DFT-r2SCAN predicts that monoclinic CdSr2O2Br2 (C2/m) has an electric field gradient Vzz at O of 7.92 ×10²¹ V/m², an asymmetry parameter of the electric field gradient at O of 0.01, an O quadrupolar coupling constant CQ (absolute value) of 4.90 MHz, a maximum oxygen nuclear quadrupole resonance (NQR) frequency of 1.47 MHz, an electric field gradient Vzz at Br of -3.28 ×10²¹ V/m² and an asymmetry parameter of the electric field gradient at Br of 0.74.
DFT-r2SCAN gives monoclinic AgO a net magnetic moment μ of 0.00 μB per atom.
EAM (force field) predicts that tetragonal PdTa2 (P4/nmm) has a Voigt–Reuss–Hill shear modulus of 54.23 GPa, a VRH-averaged elastic modulus E of 147.5 GPa, a second-order elastic constant C11 of 217.2 GPa, a second-order elastic constant C12 of 157.8 GPa, a second-order elastic constant C13 of 156.3 GPa and a second-order elastic constant C33 of 207.8 GPa.
DFT-r2SCAN gives ScNiCu (Cmcm) a temperature coefficient of resistance (TCR) at 300 K of 0.36 % per K, an electrical resistivity at 77 K of 3.1 μΩ cm, a lowest 8 nm nanowire resistivity among the three axes at 300 K of 29 μΩ cm, a 300 K current-weighted mean free path of conduction electrons of 6.3 nm, a Drude momentum relaxation time at 300 K of 13 fs and an electronic contribution to the thermal conductivity at 300 K (Wiedemann–Franz law) of 36 W/(m K).
DFT-r2SCAN predicts that ScAg5Si (P4/mmm) (on the lattice of ScPt5Si) has an average nearest-neighbor distance of 2.560 angstrom and a mean radius of the first coordination shell around the silver site of 2.679 angstrom.
RS-DDH predicts that MgLa2SiO6 (R-3) has a computed min. direct gap of 6.208 eV.
DFT-r2SCAN gives cubic Pa3CeK4O12 (Im-3m) a real part of the dielectric constant at a wavelength of 633 nm of 3.1 and an imaginary permittivity ε″ at 633 nm of 0.30.
DFT-HSE06 gives orthorhombic Bi2CaO5 (Pbca) a computed Eg^dir of 1.68 eV, a bandgap calculated with spin–orbit coupling (SOC) of 1.70 eV and a computed direct gap Eg,dir with spin-orbit coupling included of 1.70 eV.
DFT-r2SCAN predicts that Ta4C2SbP (P-6m2) has an average Bader charge of Ta of 1.56 e, an average Bader charge of C of -2.01 e, an average Bader charge of Sb of -0.84 e and an average Bader charge of P of -1.39 e.
DFT-r2SCAN predicts that cubic AlInO3 (Pm-3m) has a computed band gap of 0.00 eV.
DFT-HSE06 predicts that 6H-Ru2FeBa3O9 has a largest absolute integrated magnetization in any Fe atomic sphere of 3.94 μB, a largest absolute integrated magnetization in any Ru atomic sphere of 1.39 μB and a largest absolute integrated magnetization in any O atomic sphere of 0.26 μB.
DFT-HSE06 predicts that rhombohedral TiBi2CaO6 (R3) has a computed min. direct gap of 4.254 eV and a hole conductivity effective mass (directional harmonic mean) of 2.669 m_e.
r²SCAN + SOC predicts that orthorhombic AlV3B4 (Pmmm) has a μ₀M_spin of 0.19 T.
an optimally tuned hybrid with spin-orbit coupling gives Pd3P2S8 (P-3m1) (on the r2SCAN+rVV10 structure) a computed Eg^dir of 3.38 eV.
DFT-r2SCAN predicts that rhombohedral Cu7Mg6 (R-3m) has an ωp of 6.19 eV, a root-mean-square Fermi velocity of 7.75 ×10⁵ m/s, a ρλ of 10.8 ×10⁻¹⁶ Ω m², a lowest free-carrier plasma energy of 5.58 eV, a maximum plasma energy ħω_p of 6.47 eV and a product of resistivity and electron mean free path along the most favourable axis of 9.88 ×10⁻¹⁶ Ω m².
r²SCAN + SOC gives tetragonal Ni14VGe (P4/mmm) an orbital contribution to the V magnetic moment with spins oriented along the c axis of -0.013 μB and a vanadium orbital moment m_orb for S ∥ a of -0.008 μB.
DFT-r2SCAN gives hexagonal Ti2GeN (P63/mmc) a superconducting Tc (mu* = 0.10) of 2.4 K and a superconducting Tc (mu* = 0.16) of 0.58 K.
r²SCAN+rVV10 predicts that cubic Cs3SbO3 (P213) (evaluated at temperature T = 300 K) has a 100 × F_cubic/F_harmonic at classical thermal displacements of 25, a 4ph percentage of the scattering rate of heat-carrying modes of 17 and a percentage of lattice thermal conductivity from wave-like tunnelling of 26.
HSE06 + SOC predicts that holes in orthorhombic TeO3 (Pnna) has an absolute Seebeck coefficient S(T = 600 K) at doping level N = 1e+18 cm⁻³ of 750 μV/K, an absolute Seebeck coefficient S(T = 600 K) at doping level N = 1e+19 cm⁻³ of 552 μV/K, an absolute Seebeck coefficient S(T = 600 K) at doping level N = 1e+20 cm⁻³ of 355 μV/K and an absolute Seebeck coefficient S(T = 600 K) at doping level N = 1e+21 cm⁻³ of 170 μV/K.
r²SCAN+rVV10 with HSE06 band edges predicts that F(Te) in orthorhombic K2Te3 (Pnma) (4c position, (x, y, z) = (0.24, 0.25, 0.79), growth chemical potentials minimizing the defect's E_form) has a defect formation energy E^f for a mid-gap Fermi level of 1.40 eV.
PET-OMAD-S (machine-learned potential) predicts that monoclinic HfCs2Cl4Br2 (C2/m) has a B0 of 12 GPa.
r²SCAN shifted to the HSE06 gap predicts that monoclinic Ir4Sr7O15 (P21) has a n(0) of 2.47, an ε∞ of 6.09, a refractive index n (λ = 589 nm) of 2.37, an optical birefringence (λ → ∞) of 0.591, a birefringence (λ = 589 nm) of 0.924 and a direct-transition absorption onset at α = 1 × 10⁴ cm⁻¹ of 1.44 eV.
DFT-r2SCAN gives monoclinic BaZnSe2O6 (P21/c) a wavenumber of the most intense infrared band of 672 1/cm, an intensity of the strongest infrared line of 1063 km/mol, a summed IR intensity ΣI_IR of 4469 km/mol and an ωLO,max of 864 1/cm.
DFT-r2SCAN predicts that Pd3Pt2In2 (C2/m) has an imaginary part of the interband dielectric function at 0.5 eV of 81, an imaginary part of the interband dielectric function at 0.75 eV of 37, an imaginary part of the interband dielectric function at 1 eV of 25, an imaginary part of the interband dielectric function at 1.25 eV of 25, an imaginary part of the interband dielectric function at 1.5 eV of 21 and an imaginary part of the interband dielectric function at 2 eV of 16.
r²SCAN with HSE06 band edges predicts that Al(Si) in sillenite-type Bi12SiO20 (growth conditions giving the lowest defect formation energy) has a formation energy in the +1 charge state with the Fermi level at the valence band maximum of 1.35 eV, a formation energy in the 0 charge state with the Fermi level at the valence band maximum of 1.38 eV and a formation energy in the -1 charge state with the Fermi level at the valence band maximum of 1.82 eV.
GW (G0W0 from r²SCAN) predicts that cubic Y3LaO6 (Ia-3) has a computed band gap of 5.92 eV.
DFT-r2SCAN predicts that orthorhombic AcHoO3 (Pnma) has an average volume per atom of 15.8 Å³/atom.
DFT-r2SCAN predicts that hexagonal FeSc6As2 (P-62m) has a maximum on-site magnetic moment of 2.25 μB, a μ_0M_s of 0.04 T, a spin polarization ratio at the Fermi energy (absolute value) of 38 % and an energetic preference for ferromagnetism over the lowest-lying alternative ordering of 9 meV per magnetic atom.
r²SCAN+U predicts that monoclinic PtFeNa4O6 (C2) (evaluated at temperature T = 300 K) has an a-axis lattice thermal conductivity of a single 100 nm grain of 4.5 W/(m K), a phonon thermal conductivity in the b direction inside one 100 nm grain of 4.1 W/(m K) and an intragranular κ_lat along the c axis (grain size 100 nm) of 2.9 W/(m K).
DFT-r2SCAN predicts that tetragonal PdLiH (P4/mmm) has an electric field gradient Vzz at Li of -0.08 ×10²¹ V/m², an asymmetry parameter of the electric field gradient at Li of 0.00, a Li quadrupolar coupling constant CQ (absolute value) of 0.076 MHz, a maximum lithium nuclear quadrupole resonance (NQR) frequency of 0.038 MHz, an electric field gradient Vzz at Pd of 12.1 ×10²¹ V/m² and an asymmetry parameter of the electric field gradient at Pd of 0.00.
DFT-PBEsol predicts that monoclinic Fe2Zr2Ta3 (C2/m) (biaxially strained by -2.4% in the (001) plane) has a density of states within about 0.2 eV of the Fermi energy of 0.804 states/eV per atom, a strain-induced change in total energy of 13.02 meV atom⁻¹ and an average in-plane stress (σxx + σyy)/2 (tensile > 0) of -5.499 GPa.
DFT-r2SCAN predicts that rhombohedral Ag3Ir2 (R-3m) has a D_calc of 14.95 g cm⁻³, an average nearest-neighbor distance of 2.754 angstrom, an a-axis lattice constant of 2.754 angstrom, a lattice parameter c of 35.93 angstrom and an average of the 12 shortest interatomic distances from the Ir site of 2.810 angstrom.